DFT results

With DFT-PBEsol, we obtain for trigonal HgMg3Se8Zn4 in P3m1 a volume of the unit cell of 392.7 Å³, a number of atoms in the cell of 16 and a volume per atom of 24.54 Å³.
Calculations on Sn5Si3 in P3m1 with DFT-r2SCAN yield a unit cell volume of 465.7 Å³ and a number of formula units Z of 2.
Calculations on TaPd24Cu2Zn10Al11 in P-3m1 with DFT-r2SCAN yield a cell volume (Z = 1) of 678.2 Å³.
Calculations on CaC2-type barium carbide with vdW-DF2 yield a unit cell volume of 145.2 Å³ and a number of atoms in the cell of 6.
With PET-OMAD-S (machine-learned potential), we obtain for hexagonal Ga2Ta in P6/mmm a unit-cell volume (3 atoms) of 47.01 Å³.
With DFT-PBEsol, we obtain for tetragonal GaTiZnZr in I-4m2 a cell volume V (Z = 2) of 131.8 Å³.
Calculations on tetragonal Cs2H4Mg in I4/mmm with DFT-r2SCAN yield a volume of the unit cell (14 atoms) of 273.8 Å³ and a volume per atom of 19.56 Å³.
With DFT-r2SCAN, we obtain for triclinic LuNaP2S6 in P-1 a cell volume V of 445.4 Å³ and a number of atoms in the cell of 20.
Calculations on monoclinic Al2GaInN4 in Pm with DFT-PBE yield a conventional cell volume of 97.20 Å³, a number of formula units Z of 1 and a volume per atom of 12.15 Å³.
With MACE-MPA-0 (machine-learned potential), we obtain for tetragonal CrN2Ti in P4/mmm a cell volume V (4 atoms) of 35.28 Å³.
With DFT-r2SCAN, we obtain for CdZnSn2O6 in R3 a conventional cell volume (hexagonal axes) of 364.5 Å³ and a number of atoms in the cell of 30.
Calculations on orthorhombic Ba2Mn3O7Y in Pmmm with DFT-PBEsol yield a unit cell volume (Z = 1) of 169.4 Å³.
Calculations on AuAsO4 in I-4 with DFT-PBEsol yield a unit-cell volume (Z = 2) of 164.1 Å³.
Calculations on tetragonal Pt2Sc2Sn in P4/mbm with DFT-r2SCAN yield a cell volume V of 190.2 Å³ and a number of formula units Z of 2.
Calculations on L10 AuPd with EAM (force field) yield a conventional cell volume of 31.66 Å³ and a number of formula units Z of 1.
Calculations on monoclinic INaO6Sr2 in P21/c with r2SCAN+rVV10 yield a volume of the conventional unit cell of 266.6 Å³ and a number of atoms in the cell of 20.